crystal & space group & functional & distance to the convex hull [meV atom⁻¹] & cohesive energy (E_coh) [eV/atom] & N(EF) [per eV per atom] & bare electronic specific heat coefficient γ [mJ/(mol K²)] & volumetric mass density [g/cm^3] & formation energy E_f calculated with spin–orbit coupling (SOC) [eV/atom] \\
\hline
BiMg8 & I4/mmm & r²SCAN & 61 & 1.80 & 0.39 & 8.28 & 3.18 & -0.019 \\